[HSE06] rhombohedral TaNS (R-3m, rhombohedral): cell volume V (hexagonal axes, Z = 6) = 310.1 Å³, volume per atom = 17.23 Å³